First-principles data

| compound | space group | expt. | functional | remark | formation energy [eV/atom] |
|---|---|---|---|---|---|
| As3W2 | C2/m | - | PET-OMAD-S (machine-learned potential) | - | -0.10 |
| o-MoPRu | - | - | r2SCAN | - | -0.56 |
| Ca3Fe7MnO24Sr5 | Cm | - | r²SCAN+U | - | -2.26 |
| AlCu2InSSe3 | P1 | - | r²SCAN+D3(BJ) | doubtful: it includes the strain energy of another functional's geometry | -0.68 |
| Cd2EuP2 | P-3m1 | - | HSEsol | - | -0.71 |
| HfTaWMo | Pmmm | - | LDA | doubtful: it includes the strain energy of another functional's geometry | 0.01 |
| GeSi7Ti2W2 | P4mm | - | MACE-MPA-0 (machine-learned potential) | - | -0.35 |
| La8CuSn2 | C2/m | - | r2SCAN | - | -0.40 |
| MgNi4Sb2 | R-3m | - | HSE06 | doubtful: it relaxed to a cell whose proportions differ from the given one's by over 8% | -0.15 |
| Au5Sr | F-43m | - | optB88-vdW | - | -0.46 |
| F5GaLi2 | P4/mmm | - | PET-MAD-S 1.6 (machine-learned potential) | - | -2.73 |
| C9MoNb8 | I4/mmm | - | r2SCAN | - | -0.55 |
| MnHf2O5 | Cmcm | - | HSE06 | - | -3.19 |
| delafossite copper aluminum oxide | R-3m | - | r2SCAN | - | -2.29 |
| La2NiIr3 | R-3m | - | r2SCAN | - | -0.68 |
| alpha-zinc phosphide | - | formation enthalpy = -165.3 kJ/mol (298 K) | r²SCAN-L | - | -0.25 |